DFT results

At the r2SCAN level, SrGa2Ge2 (space group P-3m1) shows a heat of formation of -0.39 eV/atom.
According to r²SCAN+rVV10, La3BiO (space group #221) has a heat of formation of -1.71 eV/atom.
At the r²SCAN+rVV10 level, amorphous SiNH (atomic ratio Si:N:H = 35:40:25, density 2.062 g/cm³) (remark: a learned potential made the glass) shows an isotropic pressure of -1.8 GPa.
At the r2SCAN level, FeIr3Ga2 (space group #123) shows a bulk elastic modulus of 252 GPa.